Calculated properties

compound	symmetry	functional	bulk modulus B [GPa]
NbSe2Br2	No. 2	r2SCAN+rVV10	27
ordered Mg2Si0.5Ge0.5	No. 123	PET-OMat-S (machine-learned potential)	60
Nb2WCN2	Amm2	PET-OMat-S (machine-learned potential)	326
intermetallic Y2InGa2	No. 127	r2SCAN meta-GGA	74
PrKP4O12	No. 4	r2SCAN meta-GGA	47
LaMg3Ni	P21/m	r2SCAN meta-GGA	46
Mg2Hf2Ti	I4/mmm	r2SCAN meta-GGA	71
LaGeBi	Cmcm	r2SCAN+rVV10	64